Simulation summary

Calculations on La2TaO4Cl3 (Pmmn) with r2SCAN yield a calculated smallest direct band-gap energy Eg,dir of 4.35 eV and a calculated SOC-corrected band gap of 4.28 eV.
With r2SCAN+rVV10, we obtain for Cs10Si4Te3 (R3m) a ρ of 3.87 g/cm^3, an energy above the convex hull of competing phases of 32 meV atom⁻¹ and a cohesive energy per atom of 2.76 eV per atom.
With r2SCAN+rVV10, we obtain for the manganese tantalum telluride MnTaTe2 (Cmce) an electric field gradient Vzz at Mn of -4.29 ×10²¹ V/m², an electric field gradient asymmetry η at the manganese nucleus of 0.97, an abs(CQ) for Mn of 34.2 MHz, a highest ν_NQR(Mn) of 9.09 MHz, an electric field gradient Vzz at Ta of 18.0 ×10²¹ V/m² and an electric field gradient asymmetry η at the tantalum nucleus of 0.73.
Calculations on the strontium platinum indium antimonide SrPt2InSb (P21/m) with r2SCAN yield a mean Bader charge on strontium atoms of 1.45 e, a mean Bader charge on platinum atoms of -1.15 e, a mean Bader charge on indium atoms of 0.47 e and a mean Bader charge on antimony atoms of 0.38 e.
Calculations on a (100) film of Ru3CoAl4 (about 8 Å thick ({110} on the underlying cubic axes), with Cu for the outermost Al) with HSE06 (remark: doubtful) yield an electron work function of 4.48 eV.
With r2SCAN+U, we obtain for the calcium manganese titanium oxide CaMnTi2O6 (P42mc) (at 300 K) a 50% quantile of the κL-weighted phonon frequency distribution for a 100 nm grain size of 82 cm^-1 and a 90% quantile of the κL-weighted phonon frequency distribution for a 100 nm grain size of 305 cm^-1.
With r2SCAN, we obtain for Y2MnIr3 (P63/mmc) a maximum local moment m_max of 3.48 Bohr magnetons, a spontaneous magnetization of 0.00 T, a modulus of the electron spin polarization P(EF) of 0.00 % and an energy of the lowest non-ferromagnetic order relative to the ferromagnetic state of -85.4 meV per magnetic atom.
Calculations on Ba2SrGa2Si2 (Immm) with r2SCAN yield a Ga–Ga nearest-neighbor distance of 2.43 Å, a minimum Ga–Si interatomic distance of 2.50 Å, a minimum Ba–Si interatomic distance of 3.40 Å and a minimum Sr–Ga interatomic distance of 3.46 Å.